r2SCAN run on Ba5Nb2O10 (space group Cmc2_1) (remark: signs depend on the cell's orientation) finished: second-harmonic coefficient (d32) = -1.72 pm/V, second-harmonic coefficient (d31) = 1.52 pm/V, second-harmonic coefficient (d33) = 0.24 pm/V